When Y4RhTe3 [#65] is calculated with DFT-PBEsol, the unit cell volume (16 atoms) is 436.6 Å³ and the volume per atom is 27.29 Å³.
When LaCo2Ge2 [I4/mmm] is calculated with DFT-r2SCAN, the unit cell volume (Z = 2) is 173.6 Å³.